| compound | method | remark | result |
|---|---|---|---|
| a-BCN (atomic ratio B:C:N = 26:65:9, density 2.382 g/cm³) | r²SCAN+rVV10 | a learned potential made the glass; this method failed its lab check; its conductivities tend to be low | k$_{AF}$ (T = 600 K) 2.79 W m-1 K-1 |
| amorphous Sb55Sn7Se38 | r²SCAN+rVV10 | a learned potential made the glass; this method failed its lab check; its conductivities tend to be low | k$_{AF}$ (T = 600 K) 0.185 W m-1 K-1 |
| amorphous Zn75Hf25 oxide | r²SCAN+rVV10 | a learned potential made the glass; this method failed its lab check; its conductivities tend to be low | k$_{AF}$ (T = 600 K) 0.883 W m-1 K-1 |
| a-AsTe (atomic ratio As:Te = 17:83) | r²SCAN+rVV10 | a learned potential made the glass; this method failed its lab check; its conductivities tend to be low | k$_{AF}$ (T = 100 K) 0.125 W m-1 K-1; k$_{AF}$ (T = 150 K) 0.129 W m-1 K-1; k$_{AF}$ (T = 200 K) 0.131 W m-1 K-1; k$_{AF}$ (T = 250 K) 0.131 W m-1 K-1; k$_{AF}$ (T = 400 K) 0.132 W m-1 K-1; k$_{AF}$ (T = 500 K) 0.132 W m-1 K-1 |
| a-Ta$_{16}$Nb$_{12.6}$O$_{71.4}$ | r²SCAN+rVV10 | a learned potential made the glass; this method failed its lab check; its conductivities tend to be low | k$_{AF}$ (T = 600 K) 0.804 W m-1 K-1 |
| a-Al–Mg–Ca–O–N (29.7 at.% Al, 11.2 at.% Mg, 7.8 at.% Ca, 27.2 at.% O and 24.1 at.% N) | r²SCAN+rVV10 | a learned potential made the glass; this method failed its lab check; its conductivities tend to be low | k$_{AF}$ (T = 600 K) 1.55 W m-1 K-1 |
| a-Zn$_{33}$Ge$_{5.6}$W$_{4.3}$O$_{57.1}$ | r²SCAN+rVV10 | a learned potential made the glass; this method failed its lab check; its conductivities tend to be low | k$_{AF}$ (T = 100 K) 0.417 W m-1 K-1; k$_{AF}$ (T = 150 K) 0.527 W m-1 K-1; k$_{AF}$ (T = 200 K) 0.597 W m-1 K-1; k$_{AF}$ (T = 250 K) 0.644 W m-1 K-1; k$_{AF}$ (T = 400 K) 0.717 W m-1 K-1; k$_{AF}$ (T = 500 K) 0.739 W m-1 K-1 |
| a-In–Hf–Zr–O (24.3 at.% In, 9 at.% Hf, 4.1 at.% Zr and 62.6 at.% O) | r²SCAN+rVV10 | a learned potential made the glass; this method failed its lab check; its conductivities tend to be low | k$_{AF}$ (T = 100 K) 0.430 W m-1 K-1; k$_{AF}$ (T = 150 K) 0.578 W m-1 K-1; k$_{AF}$ (T = 200 K) 0.684 W m-1 K-1; k$_{AF}$ (T = 250 K) 0.757 W m-1 K-1; k$_{AF}$ (T = 400 K) 0.870 W m-1 K-1; k$_{AF}$ (T = 500 K) 0.904 W m-1 K-1 |
| a-SiN$_{0.587}$ (density 2.482 g/cm³) | r²SCAN+rVV10 | a learned potential made the glass; this method failed its lab check; its conductivities tend to be low | k$_{AF}$ (T = 100 K) 0.419 W m-1 K-1; k$_{AF}$ (T = 150 K) 0.615 W m-1 K-1; k$_{AF}$ (T = 200 K) 0.746 W m-1 K-1; k$_{AF}$ (T = 250 K) 0.833 W m-1 K-1; k$_{AF}$ (T = 400 K) 0.966 W m-1 K-1; k$_{AF}$ (T = 500 K) 1.01 W m-1 K-1 |
| a-Hf–Lu–O–N (31.7 at.% Hf, 7.9 at.% Lu, 30.2 at.% O and 30.2 at.% N) | r²SCAN+rVV10 | a learned potential made the glass; this method failed its lab check; its conductivities tend to be low | k$_{AF}$ (T = 600 K) 0.908 W m-1 K-1 |
| a-Nb–Hf–O (16.8 at.% Nb, 13.7 at.% Hf and 69.5 at.% O) | r²SCAN+rVV10 | a learned potential made the glass; this method failed its lab check; its conductivities tend to be low | k$_{AF}$ (T = 600 K) 0.859 W m-1 K-1 |
| amorphous Sb52Te48 | r²SCAN+rVV10 | a learned potential made the glass; this method failed its lab check; its conductivities tend to be low | k$_{AF}$ (T = 100 K) 0.158 W m-1 K-1; k$_{AF}$ (T = 150 K) 0.165 W m-1 K-1; k$_{AF}$ (T = 200 K) 0.168 W m-1 K-1; k$_{AF}$ (T = 250 K) 0.169 W m-1 K-1; k$_{AF}$ (T = 400 K) 0.170 W m-1 K-1; k$_{AF}$ (T = 500 K) 0.170 W m-1 K-1 |
| a-Zn–Ga–Si–Sn–O (16.1 at.% Zn, 9.7 at.% Ga, 8.5 at.% Si, 6 at.% Sn and 59.7 at.% O) | r²SCAN+rVV10 | a learned potential made the glass; this method failed its lab check; its conductivities tend to be low | k$_{AF}$ (T = 600 K) 0.786 W m-1 K-1 |
| a-Al–Hf–O (25.1 at.% Al, 12.4 at.% Hf and 62.5 at.% O) | r²SCAN+rVV10 | a learned potential made the glass; this method failed its lab check; its conductivities tend to be low | k$_{AF}$ (T = 600 K) 1.23 W m-1 K-1 |
| a-Al–Sr–Ti–O (24.9 at.% Al, 10.2 at.% Sr, 5.7 at.% Ti and 59.1 at.% O) | r²SCAN+rVV10 | a learned potential made the glass; this method failed its lab check; its conductivities tend to be low | k$_{AF}$ (T = 100 K) 0.432 W m-1 K-1; k$_{AF}$ (T = 150 K) 0.622 W m-1 K-1; k$_{AF}$ (T = 200 K) 0.761 W m-1 K-1; k$_{AF}$ (T = 250 K) 0.862 W m-1 K-1; k$_{AF}$ (T = 400 K) 1.03 W m-1 K-1; k$_{AF}$ (T = 500 K) 1.09 W m-1 K-1 |
| a-La–Zr–Ta–O (13.9 at.% La, 10.2 at.% Zr, 9.9 at.% Ta and 66 at.% O) | r²SCAN+rVV10 | a learned potential made the glass; this method failed its lab check; its conductivities tend to be low | k$_{AF}$ (T = 600 K) 0.878 W m-1 K-1 |
| a-Sn–Si–Ga–O (15.7 at.% Sn, 10.1 at.% Si, 9.1 at.% Ga and 65.2 at.% O) | r²SCAN+rVV10 | a learned potential made the glass; this method failed its lab check; its conductivities tend to be low | k$_{AF}$ (T = 100 K) 0.376 W m-1 K-1; k$_{AF}$ (T = 150 K) 0.488 W m-1 K-1; k$_{AF}$ (T = 200 K) 0.562 W m-1 K-1; k$_{AF}$ (T = 250 K) 0.613 W m-1 K-1; k$_{AF}$ (T = 400 K) 0.695 W m-1 K-1; k$_{AF}$ (T = 500 K) 0.722 W m-1 K-1 |
| a-Ga$_{29.6}$Al$_{10.4}$O$_{60}$ | r²SCAN+rVV10 | a learned potential made the glass; this method failed its lab check; its conductivities tend to be low | k$_{AF}$ (T = 600 K) 1.12 W m-1 K-1 |